rhombohedral BF₇KSb in R3m, no. 160 was studied in r²SCAN+rVV10, where its conventional cell volume (hexagonal axes) equals 491.7 Å³ and its number of atoms in the cell equals 30.